Simulation summary

## a-Ge8Sb29Se53Te10
r2SCAN with HSE06's shift results
remark: a learned potential made the glass; this method failed a lab check: Tauc gap, between like materials
calculated Tauc gap: 1.34 eV

## cubic O4Rb3V [P-43m, cubic]
PBEsol results
static dielectric constant: 6.3

## monoclinic Cu2S3SiTeZn [Cm, monoclinic], Zn monovacancy (V_Zn)
r2SCAN with HSE06 band edges results
unpaired electrons (charge 0): 0.00
unpaired electrons (charge -1): 1
unpaired electrons (charge -2): 0.00

## Fm-3m TiN(100) on P-4m2 InGaSb2(001) [zincblende (100)]
r2SCAN+rVV10 results
shortest distance across: 2.43 Å
interface dipole: -1.22 eV

## orthorhombic O4Ti2Zn [Cmcm, orthorhombic], in the ZnAl2O4 lattice
PBEsol results
density of states within about 0.4 eV of the Fermi level: 0.339 states/eV per atom

## ZnVO3 [C2/c], start: r²SCAN+U
G0W0 from r2SCAN+U results
splitting of the conduction edge between the spins by G0W0 from r2SCAN+U: 0.57 eV
splitting of the valence edge between the spins by G0W0 from r2SCAN+U: 2.40 eV

## rhombohedral Ag3As2K3 [R-3m, rhombohedral], Ge-for-As substitution (Ge_As), sublattice concentration 1/8
PBEsol results
net spin moment of the cell: 0.997 μB
largest spin moment on one atom: 0.188 μB

## wurtzite GaAs [P63mc], C on As's site, in the growth that favours it most
r2SCAN with HSE06 band edges results
formation energy with Fermi level at valence band top (charge 0): 2.06 eV
formation energy with Fermi level at valence band top (charge -1): 2.10 eV

## β-BaP2Zn2, evaluated at temperature T = 300 K
r²SCAN results
lattice thermal conductivity (a): 3.6 W/(m K)
lattice thermal conductivity (b): 3.6 W/(m K)
lattice thermal conductivity (c): 2.5 W/(m K)

## monoclinic Mo3S4SeTe [Cm, monoclinic], under an applied pressure of 4 GPa
GFN1-xTB (tight binding) results
volume: 17.5 Å³ per atom

## Ag(001) on HfO2(111) (baddeleyite structure)
r2SCAN+rVV10 results
remark: this method failed a lab check: a work of adhesion's change between two substrates
work of separation: 0.720 J/m²
work of adhesion (at most twice the metal's surface energy): 0.720 J/m²
contact angle: 116 degrees

## Ru dopant on the interfacial Ni site of the NiSi(100)/Si(111) contact, at a coverage of 1.3 × 10¹⁴ atoms cm⁻²
r²SCAN results
remark: an idealized interface; this method failed its lab check
shift of the electron barrier (doped less clean): 0.10 eV

## orthorhombic O3PuSr [Pnma, orthorhombic]
r2SCAN+U results
energy above hull: 26 meV/atom
density: 8.01 g/cm³

## rhombohedral PrRbS2 [R-3m, rhombohedral], (0001) plane strained biaxially by -0.75%
PBEsol results
lattice constant a: 4.117 Å
lattice constant c: 22.79 Å
density: 4.325 g/cm³
mean distance to the nearest neighbour: 2.933 Å
shortest distance from Pr to its first shell of neighbours: 2.807 Å
longest distance from Pr to its first shell of neighbours: 2.807 Å
expt.: unstrained PrRbS2 (α-NaFeO2 type, R-3m): a = 4.222, c = 22.87 Å (X-ray diffraction)

## orthorhombic Cd4HgS4Se(100) surface [Imm2, orthorhombic], 8.3 Å slab
PBEsol results
surface energy: 0.37 J/m²

## tetragonal ClI5Rb2Th [I4mm, tetragonal]
r2SCAN+rVV10 results
electron mass (in the ab plane): 1.2 m_e
electron mass (along c): 8.5 m_e

## hexagonal Cu6MnPd [P-6m2, hexagonal]
r²SCAN results
plasma frequency: 5.77 eV
rms Fermi velocity: 6.60 ×10⁵ m/s
resistivity times mean free path: 10.9 ×10⁻¹⁶ Ω m²
lowest plasma frequency: 5.15 eV
highest plasma frequency: 6.83 eV
resistivity times mean free path along best axis: 8.14 ×10⁻¹⁶ Ω m²

## Ga2GeS [I-42d], electrons
HSE06 with spin–orbit coupling results
Seebeck coefficient at 300 K (doping 1e+18 per cm³): -201 μV/K
Seebeck coefficient at 300 K (doping 1e+19 per cm³): -67 μV/K
Seebeck coefficient at 300 K (doping 1e+20 per cm³): -74 μV/K

## YPd3Ge2 [C2/m]
r²SCAN results
calculated band gap: 0.00 eV

## orthorhombic Au2Cu [Cmcm, orthorhombic], (001) plane strained biaxially by +1%
WC results
density of states within about 0.2 eV of the Fermi level: 0.277 states/eV per atom

## trigonal AlAs2In5P4 [P3m1, trigonal], (0001) plane strained biaxially by +2.4%, remaining dimensions unchanged
PBEsol results
lowest optical phonon at the zone centre (negative if imaginary): 32.24 cm⁻¹

## TeZn, interstitial Zn (Zn_i)
r2SCAN+rVV10 with HSE06 band edges results
zero phonon line (hole capture at charge 0): 1.19 eV
relaxation energy (hole capture at charge 0): 0.17 eV
mean phonon energy (hole capture at charge 0): 19 meV
lower bound on the Huang Rhys factor (hole capture at charge 0): 8.6
classical barrier to nonradiative capture (hole capture at charge 0): 1.60 eV
emission peak if radiative (hole capture at charge 0): 1.03 eV

## tetragonal LaNPRu [P4/nmm, tetragonal], 99Ru nuclear gamma resonance (NGR) spectrum
r²SCAN results
isomer shift against Ru metal (Ru): -0.35 mm/s
quadrupole coupling (Ru): 0.27 mm/s
field gradient Vzz (Ru): 3.53 ×10²¹ V/m²
field gradient's asymmetry (Ru): 0.00

## triclinic PSSe3Y [P-1, triclinic], H at an interstitial site (H_i)
r2SCAN+rVV10 with HSE06 band edges results
remark: further charges may be stable
zero phonon line (hole capture at charge -1): 1.49 eV
relaxation energy (hole capture at charge -1): 0.64 eV
emission peak if radiative (hole capture at charge -1): 0.84 eV
emission width at 300 K (hole capture at charge -1): 0.44 eV

## zinc-blende ZnTe(110) deposited on cubic HfO2(110)
r2SCAN+rVV10 with HSE06 band edges results
valence offset (film less substrate): 2.69 eV
conduction offset (film less substrate): -0.71 eV

## monoclinic LaO12Y7 [C2/c, monoclinic]
r²SCAN results
elastic constant (C44): 73.6 GPa
elastic constant (C55): 50.9 GPa
elastic constant (C66): 69.0 GPa
elastic constant (C15): 0.0 GPa
elastic constant (C25): -0.1 GPa
elastic constant (C35): 0.4 GPa

## orthorhombic Co6Ge5Y3 [Pmmn, orthorhombic]
r²SCAN results
states at the Fermi level per eV per atom of its element (Y 4d): 0.46
states at the Fermi level per eV per atom of its element (Co 3d): 0.46
states at the Fermi level per eV per atom of its element (Ge 4s): 0.021
states at the Fermi level per eV per atom of its element (Ge 4p): 0.23

## Au3ScO6 [P-1], interstitial H, in equilibrium with the phases into which the crystal would decompose
r2SCAN with HSE06 band edges results
remark: further charges may be stable
formation energy with Fermi level at valence band top (charge +1): -0.62 eV

## cubic Hf3O8Si [P-43m, cubic]
r²SCAN results
remark: signs depend on the cell's orientation
electrons' part of the Pockels coefficient (r41): 0.56 pm/V

## orthorhombic AgLa2RhZn4 [Amm2, orthorhombic]
r²SCAN results
remark: elastically unstable
elastic constant (C44): -5.4 GPa
elastic constant (C55): 23.8 GPa
elastic constant (C66): 47.4 GPa

## monoclinic AsBa2CuO [P2_1/m, monoclinic]
HSE06 results
calculated least direct gap: 1.20 eV
calculated band gap with spin-orbit coupling: 1.21 eV

## La3Ta2N5Se2 [I4/mmm], (103) surface, ending in half a plane of La over Se, from the bulk band edges
HSE06 results
surface electron affinity: 4.16 eV